Simulation summary

Calculations on TaRu4Ga3 (space group I4/mmm, #139) with r2SCAN yield an imaginary part of the interband dielectric function at 3 eV of 22 and an imaginary part of the interband dielectric function at 5 eV of 12.